With PBE, we obtain for MoGeSi (space group Cmcm, #63) a volume of the unit cell of 173.6 Å³, a number of atoms in the cell of 12 and a volume per atom of 14.47 Å³.